First-principles data

brannerite-type O6V2Zn (C2/m), partner: Ag(001), face: (0 0 1) / DFT-r2SCAN / work of adhesion to Ag(001) by r2SCAN 0.34 J/m² / wetting ratio with Ag(001) by r2SCAN 0.17 / energy of the interface with Ag(001) by r2SCAN 1.28 J/m²